Simulation summary

AlLa₃O₆ in Cmc2₁, no. 36, Cl_O, site 4a at 0 0.45 0.69 by r2SCAN with HSE06 band edges (remark: further charges may be stable) => zero phonon line (hole capture at charge -1) 4.88 eV, relaxation energy (hole capture at charge -1) 1.05 eV, mean phonon energy (hole capture at charge -1) 60 meV, lower bound on the Huang Rhys factor (hole capture at charge -1) 17.6, classical barrier to nonradiative capture (hole capture at charge -1) 3.46 eV, emission peak if radiative (hole capture at charge -1) 3.82 eV
MgGe₂O₅ in P1̄, no. 2, Mg_Ge, site 1b at 0 0 0.5 by r2SCAN with HSE06 band edges => zero phonon line (electron capture at charge -1) 3.03 eV, relaxation energy (electron capture at charge -1) 1.28 eV, mean phonon energy (electron capture at charge -1) 62 meV, lower bound on the Huang Rhys factor (electron capture at charge -1) 20.5, emission peak if radiative (electron capture at charge -1) 1.75 eV
strontium nitride fluoride in Fd3̄m, no. 227, Fᵢ by r2SCAN with HSE06 band edges (remark: further charges may be stable) => zero phonon line (electron capture at charge 0) 1.77 eV, relaxation energy (electron capture at charge 0) 0.58 eV, mean phonon energy (electron capture at charge 0) 40 meV, lower bound on the Huang Rhys factor (electron capture at charge 0) 14.3, classical barrier to nonradiative capture (electron capture at charge 0) 0.62 eV, emission peak if radiative (electron capture at charge 0) 1.19 eV
alpha-trisilicon tetranitride in P31c, no. 159, Rh_Si, site 6c at 0.08 0.51 0 by DD-RSH-CAM => zero phonon line (electron capture at charge 0) 4.30 eV, relaxation energy (electron capture at charge 0) 0.83 eV, mean phonon energy (electron capture at charge 0) 106 meV, lower bound on the Huang Rhys factor (electron capture at charge 0) 7.8, classical barrier to nonradiative capture (electron capture at charge 0) 3.64 eV, emission peak if radiative (electron capture at charge 0) 3.47 eV
Al₂Ca₃Si₃O₁₂ garnet, Al_Ca by r2SCAN with HSE06 band edges => zero phonon line (hole capture at charge 0) 6.08 eV, relaxation energy (hole capture at charge 0) 1.62 eV, mean phonon energy (hole capture at charge 0) 64 meV, lower bound on the Huang Rhys factor (hole capture at charge 0) 25.3, classical barrier to nonradiative capture (hole capture at charge 0) 3.07 eV, emission peak if radiative (hole capture at charge 0) 4.46 eV
delafossite CuRhO2 in R-3m, F on O's site by r2SCAN with HSE06 band edges (remark: further charges may be stable) => zero phonon line (hole capture at charge -1) 1.14 eV, relaxation energy (hole capture at charge -1) 0.01 eV, emission peak if radiative (hole capture at charge -1) 1.13 eV, emission width at 300 K (hole capture at charge -1) 0.05 eV
DyNa₃Cl₆ in P2₁/c, no. 14, Clᵢ by r2SCAN+rVV10 with HSE06 band edges (remark: further charges may be stable) => zero phonon line (electron capture at charge 0) 5.10 eV, relaxation energy (electron capture at charge 0) 2.14 eV, emission peak if radiative (electron capture at charge 0) 2.95 eV, emission width at 300 K (electron capture at charge 0) 0.81 eV
SnMgAg₂S₄ in P4̄2m, no. 111, Sb_Sn by r2SCAN with HSE06 band edges => zero phonon line (hole capture at charge 0) 0.92 eV, relaxation energy (hole capture at charge 0) 0.36 eV, mean phonon energy (hole capture at charge 0) 32 meV, lower bound on the Huang Rhys factor (hole capture at charge 0) 11.3, classical barrier to nonradiative capture (hole capture at charge 0) 0.22 eV, emission peak if radiative (hole capture at charge 0) 0.56 eV
PdAg₂BaF₆ in C2/m, no. 12, O_F, site 8j at 0.08 0.26 0.37 by r2SCAN with HSE06 band edges => zero phonon line (hole capture at charge -1) 1.78 eV
Ba₄O₃ in P4̄3m, no. 215, Cl_O by r2SCAN+rVV10 with HSE06 band edges => zero phonon line (hole capture at charge -1) 0.29 eV, relaxation energy (hole capture at charge -1) 0.09 eV, emission peak if radiative (hole capture at charge -1) 0.19 eV, emission width at 300 K (hole capture at charge -1) 0.16 eV
3C-SiC in F-43m, B on C's site by HSE06 hybrid DFT (remark: further charges may be stable) => zero phonon line (electron capture at charge 0) 1.51 eV, relaxation energy (electron capture at charge 0) 0.40 eV, mean phonon energy (electron capture at charge 0) 89 meV, lower bound on the Huang Rhys factor (electron capture at charge 0) 4.5, classical barrier to nonradiative capture (electron capture at charge 0) 0.77 eV, emission peak if radiative (electron capture at charge 0) 1.11 eV
Ba2MgC6O6N6 in R-3, Co on Mg's site by r2SCAN with HSE06 band edges => zero phonon line (electron capture at charge +1) 4.45 eV, relaxation energy (electron capture at charge +1) 0.76 eV, mean phonon energy (electron capture at charge +1) 103 meV, lower bound on the Huang Rhys factor (electron capture at charge +1) 7.4, classical barrier to nonradiative capture (electron capture at charge +1) 4.48 eV, emission peak if radiative (electron capture at charge +1) 3.69 eV
WBi₆O₁₂ in R3̄, no. 148, C_O, site 18f at 0.04 0.17 0.88 by r2SCAN+rVV10 with HSE06 band edges (remark: further charges may be stable) => zero phonon line (electron capture at charge -1) 1.97 eV, relaxation energy (electron capture at charge -1) 0.80 eV, mean phonon energy (electron capture at charge -1) 53 meV, lower bound on the Huang Rhys factor (electron capture at charge -1) 15.2, classical barrier to nonradiative capture (electron capture at charge -1) 0.43 eV, emission peak if radiative (electron capture at charge -1) 1.18 eV
2H-MoS2 in P63/mmc, interstitial Ni by r2SCAN+rVV10 with HSE06 band edges (remark: further charges may be stable) => zero phonon line (electron capture at charge +1) 1.31 eV, relaxation energy (electron capture at charge +1) 0.03 eV, emission peak if radiative (electron capture at charge +1) 1.29 eV, emission width at 300 K (electron capture at charge +1) 0.09 eV
V2WO8 in Cm, F on O's site, site 2a at 0.0 0 0.62 by r2SCAN with HSE06 band edges (remark: further charges may be stable) => zero phonon line (hole capture at charge 0) 2.42 eV, relaxation energy (hole capture at charge 0) 0.62 eV, mean phonon energy (hole capture at charge 0) 81 meV, lower bound on the Huang Rhys factor (hole capture at charge 0) 7.7, classical barrier to nonradiative capture (hole capture at charge 0) 1.31 eV, emission peak if radiative (hole capture at charge 0) 1.80 eV
Hf₂N₂S in P3̄m1, no. 164, Si_N by r2SCAN with HSE06 band edges (remark: further charges may be stable) => zero phonon line (hole capture at charge -1) 1.59 eV, relaxation energy (hole capture at charge -1) 0.46 eV, mean phonon energy (hole capture at charge -1) 45 meV, lower bound on the Huang Rhys factor (hole capture at charge -1) 10.2, classical barrier to nonradiative capture (hole capture at charge -1) 0.71 eV, emission peak if radiative (hole capture at charge -1) 1.14 eV